Calculated properties

According to Boltzmann equation in r²SCAN+U, Ca₂AgNi₂V₂O₈(AsO₄) (P2₁/c) (temperature: 300) (remark: without scattering by spins) has a r2SCAN+U BTE lattice thermal conductivity κ_lat at 300 K, averaged over x, y and z of 1.48 W/(m K), a r2SCAN+U BTE phonon thermal conductivity κph in the direction of poorest heat conduction at 300 K of 1.34 W/(m K) and a κL,max/κL,min at 300 K from the r²SCAN+U phonon BTE of 1.25.